Calculated properties

1. RbNdSe2(10-11) on silver aluminum selenide (110): r2SCAN+rVV10 with HSE06 band edges (remark: 4f levels left out) valence band offset of the film with respect to the substrate 0.10 eV, conduction band offset of the film with respect to the substrate 0.30 eV
2. strontium titanate (100) on silicon(100): r2SCAN+rVV10 with dielectric-dependent hybrid r2SCAN band edges (remark: this method missed its lab check) valence band offset of the film with respect to the substrate -3.06 eV, conduction band offset of the film with respect to the substrate -0.46 eV; vs expt.: the interface of Si with SrTiO3: valence band offset = 2 eV (Si's edge is the higher, film, epitaxial SrTiO3 on n-type Si(001), XPS), conduction band offset = 0 eV (in size, photoemission)